First-principles data

Compound	Space group	Case	Theory	Remark	Result
monoclinic ZrO2	P21/c	C on O's site next to Cl on O's site	hybrid DFT (HSE06)	the host may rearrange around C_O–Cl_O(+7); C_O–Cl_O(+7) may not be converged; C_O(+6) may not be converged; the host may rearrange around Cl_O(+3); a level of C_O–Cl_O may be missing	complex binding energy (energy cost of separating the pair) for Fermi level at the host's own trapped hole's level -0.97 eV
Si	-	substitutional B adjacent to the H interstitial	hybrid DFT (HSE06)	-	complex binding energy (energy cost of separating the pair) for Fermi level at the valence band maximum 0.87 eV; complex binding energy (energy cost of separating the pair) for Fermi level in the middle of the gap 0.87 eV; complex binding energy (energy cost of separating the pair) for Fermi level at the conduction band minimum 0.18 eV; complex binding energy (energy cost of separating the pair) for neutral defects 1.82 eV
monoclinic HfO₂	P2₁/c	Ca incorporated on the Hf sublattice adjacent to W incorporated on the Hf sublattice	hybrid DFT (HSE06)	the host may rearrange around Ca_Hf–W_Hf(+2); the host may rearrange around Ca_Hf(0)	complex binding energy (energy cost of separating the pair) for Ca_Hf× + W_Hf•• -> (Ca_Hf–W_Hf)•• 0.27 eV
AlN	-	B incorporated on the Al sublattice adjacent to B incorporated on the Al sublattice	hybrid DFT (HSE06)	some electrons of B_Al–B_Al(-2) may be the host's own	complex binding energy (energy cost of separating the pair) for B_Al× + B_Al× + 2 e⁻ -> (B_Al–B_Al)′′ 0.83 eV
ordered Hf₀.₅Zr₀.₅O₂	Pc	Hf monovacancy adjacent to the H interstitial, an ordered alloy	hybrid DFT (HSE06)	v_Hf–H_i(-5) may not be converged; v_Hf can rearrange into a lower defect	complex binding energy (energy cost of separating the pair) for V_Hf′′′′ + Hᵢ′ -> (V_Hf–Hᵢ)′′′′′ 0.18 eV
GaAs	-	As monovacancy adjacent to the H interstitial	hybrid DFT (HSE06)	v_As–H_i can rearrange into a lower defect; v_As can rearrange into a lower defect	complex binding energy (energy cost of separating the pair) for V_As• + Hᵢ• -> (V_As–Hᵢ)•• 1.46 eV; complex binding energy (energy cost of separating the pair) for V_As′ + Hᵢ• -> (V_As–Hᵢ)× 1.88 eV
c-BN	-	B monovacancy adjacent to the H interstitial	PBE0	-	complex binding energy (energy cost of separating the pair) for V_B× + Hᵢ• -> (V_B–Hᵢ)• 3.62 eV; complex binding energy (energy cost of separating the pair) for V_B′ + Hᵢ• -> (V_B–Hᵢ)× 5.50 eV; complex binding energy (energy cost of separating the pair) for V_B′′ + Hᵢ• -> (V_B–Hᵢ)′ 6.46 eV
4H-SiC	P63mc	B on Si's site next to a vacancy of C	hybrid DFT (HSE06)	-	complex binding energy (energy cost of separating the pair) for Fermi level at the valence band maximum 2.02 eV; complex binding energy (energy cost of separating the pair) for Fermi level in the middle of the gap 2.32 eV; complex binding energy (energy cost of separating the pair) for Fermi level at the conduction band minimum 0.09 eV; complex binding energy (energy cost of separating the pair) for neutral defects 3.28 eV
sapphire (Al₂O₃)	-	C incorporated on the Al sublattice adjacent to the H interstitial	PBE0	C_Al–H_i(-4) can rearrange into a lower defect; some electrons of C_Al–H_i(-4) may be the host's own; C_Al–H_i(-4) may not be converged; the host may rearrange around C_Al(-3)	complex binding energy (energy cost of separating the pair) for C_Al′′′ + Hᵢ′ -> (C_Al–Hᵢ)′′′′ 2.04 eV
beta-Si₃N₄	-	O incorporated on the N sublattice adjacent to P incorporated on the Si sublattice	hybrid DFT (HSE06)	some electrons of O_N–P_Si(-4) may be the host's own; O_N–P_Si(-4) may not be converged; the host may rearrange around O_N(-3); some electrons of O_N(-3) may be the host's own; some electrons of P_Si(-3) may be the host's own	complex binding energy (energy cost of separating the pair) for Fermi level at the conduction band minimum -0.05 eV
ZnO	-	Cu incorporated on the Zn sublattice adjacent to S incorporated on the O sublattice	hybrid DFT (HSE06)	Cu_Zn–S_O can rearrange into a lower defect	complex binding energy (energy cost of separating the pair) for Cu_Zn• + S_O× + h⁺ -> (Cu_Zn–S_O)•• 0.93 eV; complex binding energy (energy cost of separating the pair) for Cu_Zn• + S_O× -> (Cu_Zn–S_O)• 0.54 eV; complex binding energy (energy cost of separating the pair) for Cu_Zn× + S_O× -> (Cu_Zn–S_O)× 0.23 eV